Simulation summary

formula & symmetry & theory & net moment per formula unit [μB] \\
\hline
Ga$_{2}$NiNa$_{3}$O$_{6}$ & C2/m & r2SCAN+U & 0.00 \\
SnSi$_{3}$ & P1 & r²SCAN & 0.00 \\